Nb6Mo4CoRu in I4/mmm, No. 139 by r²SCAN -> net magnetization 0.14 Bohr magnetons per atom